r²SCAN run on Ca3Rh4Al12 [P63/mmc], (0001) surface, ending in Ca3Al4 over 3 Al finished: vacuum work function = 3.68 eV
r2SCAN+U run on Cu3Rb2SbF11 [Cm] finished: largest local moment = 0.80 μB, Js = 0.00 T, E(lowest non-FM order) − E(FM) = -18.9 meV per magnetic atom
r²SCAN run on CdCu2GeTeS3 [Cm] finished: elastic shear modulus = 27 GPa, Young's modulus E = 71 GPa
HSE run on AlGa2BP4 [Amm2] finished: calculated band gap Eg = 1.61 eV
HSE run on Na3AuI2 [I4/mmm] finished: mean atomic volume = 32.4 A^3/atom
r²SCAN run on In4LaSr [Imm2] finished: Sr 4d partial density of states at the Fermi level per eV per Sr atom = 0.59, La 5d partial density of states at the Fermi level per eV per La atom = 1.11, La 4f partial density of states at the Fermi level per eV per La atom = 0.088, In 5s partial density of states at the Fermi level per eV per In atom = 0.058, In 5p partial density of states at the Fermi level per eV per In atom = 0.28
r²SCAN run on Co2Ca5N6 [C2/c] finished: elastic tensor component C46 = -10.9 GPa
r2SCAN+rVV10 run on 3R-NbS2 finished: elastic shear modulus = 31.0 GPa, Young's modulus E = 77.5 GPa, Poisson's ratio (μ) = 0.25, density ρ = 4.40 g/cc, universal anisotropic index = 5.5; vs observed: density 4.4 g/cm³ (rhombohedral, 298 K)
r2SCAN+U run on Li2MnHP2O8 [P21] finished: calculated minimum direct band gap = 1.84 eV
r2SCAN+rVV10 run on KNa2ScBr6 [R3] finished: calculated minimum direct band gap = 3.81 eV
r²SCAN run on AlAu5Mn [P4/mmm] finished: total magnetic moment per atom = 0.00 μB/atom
r²SCAN run on Zn2Cu6Pd [Immm] finished: E_form = -0.09 eV/atom
r²SCAN run on Ca2FeRh2 [Immm] finished: K0 = 85 GPa
r2SCAN+rVV10 with HSE06 band edges run on P63/mmc Ta2GaC(0001) on P-3m1 Hf2N2S(0001) (remark: this method failed a lab check: a barrier's change between two metals on one substrate) finished: n-SBH = -0.201 eV, p-SBH = 1.95 eV
HSE06+D3(BJ) run on ordered WS1.25Se0.75 [P3m1], pressurized to 1 GPa finished: minimum optical phonon frequency ω_min at the Γ point (imaginary modes negative) = 24.73 cm^-1
r2SCAN+rVV10 run on Sn7F16 [C2/c] finished: 5s orbital population per Sn atom (occupied states) = 1.6, band center ε_5s − E_VBM of occupied Sn states = -3.30 eV, 5p orbital population per Sn atom (occupied states) = 0.8, band center ε_5p − E_VBM of occupied Sn states = -3.75 eV, 2p orbital population per F atom (occupied states) = 5.6, band center ε_2p − E_VBM of occupied F states = -4.15 eV
r²SCAN run on half-Heusler CuMgSb finished: elastic tensor component C11 = 119 GPa, elastic tensor component C12 = 53.9 GPa, elastic tensor component C44 = 53.9 GPa
r2SCAN+rVV10 run on Ca2TeBr2 [P-3m1] finished: mean atoms-in-molecules (AIM) charge on Ca = 1.52 e, mean atoms-in-molecules (AIM) charge on Te = -1.45 e, mean atoms-in-molecules (AIM) charge on Br = -0.80 e
r²SCAN run on Sc3SiN [P4/mbm] (remark: metallic, and in good metals electrons carry most of the heat) finished: bulk modulus divided by modulus of rigidity = 1.59, vl = 7.93 km/s, shear sound velocity = 4.64 km/s, average acoustic velocity = 5.14 km/s, Debye temperature (ΘD) = 603 K, theoretical minimum κL = 1.5 W/(m K)
HSE run on ErCsS2 [R-3m] finished: calculated band gap Eg = 2.99 eV
r²SCAN run on spinel Ge3N4, +3% axial strain in the [111] direction finished: mean atomic volume = 10.1 A^3/atom
r2SCAN+rVV10 run on LuRbS2 [R-3m] finished: elastic tensor component C11 = 100 GPa, elastic tensor component C12 = 25.8 GPa, elastic tensor component C13 = 28.7 GPa, elastic tensor component C33 = 96.3 GPa, elastic tensor component C44 = 32.8 GPa, elastic tensor component C14 = 12.4 GPa
r2SCAN+U+rVV10 run on CoBr2 [P-3m1], at 300 K finished: 50% quantile of the κL-weighted phonon frequency distribution for a 100 nm grain size = 65 cm^-1, 90% quantile of the κL-weighted phonon frequency distribution for a 100 nm grain size = 119 cm^-1
r²SCAN run on Ga4RhMg3 [C2/m] finished: Rh 4d partial density of states at the Fermi level per eV per Rh atom = 0.35, Ga 4s partial density of states at the Fermi level per eV per Ga atom = 0.064, Ga 4p partial density of states at the Fermi level per eV per Ga atom = 0.31
r2SCAN with HSE06 band edges run on Al2GeSe [I-42d], vacant Al site (Va_Al), in the growth limit that most favours this defect finished: E_form (EF at midgap) = 2.06 eV
TASK run on SnBi2O5 [Cmc21] finished: calculated smallest direct gap = 3.204 eV
r2SCAN+rVV10 run on C24H28LiN8S4Sm [I-4] finished: E_form = -0.18 eV/atom
r²SCAN run on CoLuC2 [Amm2], strained +2.25% in shear between [001] and [010] finished: DOS within ~0.2 eV of EF = 0.364 states/eV per atom, strain energy Es = 2.686 meV per atom, shear component of the stress tensor = 3.400 GPa
HSE run on AgTbBaTe3 [Cmcm] (remark: 4f levels left out) finished: calculated band gap Eg = 1.31 eV
r²SCAN run on W2InKO8 [P-3m1] finished: density ρ = 5.05 g/cc, energy relative to competing phases = 34 meV per atom, atomization energy per atom = 5.74 eV/atom
HSE06+SOC run on Hg0.625Zn0.375S0.8125Te0.1875/Zn0.0625Cd0.5Mg0.4375S on Zn0.0625Cd0.9375S(001) finished: barrier height for electrons going from Hg0.625Zn0.375S0.8125Te0.1875 to Zn0.0625Cd0.5Mg0.4375S = 1.03 eV, barrier height for holes going from Hg0.625Zn0.375S0.8125Te0.1875 to Zn0.0625Cd0.5Mg0.4375S = 1.06 eV, calculated band gap Eg of Hg0.625Zn0.375S0.8125Te0.1875 = 0.883 eV, calculated band gap Eg of Zn0.0625Cd0.5Mg0.4375S = 2.97 eV
r2SCAN+rVV10 run on Cd2SnGeAs4 [I-4], (100) surface, 15.1 Å film finished: calculated smallest direct gap = 0.821 eV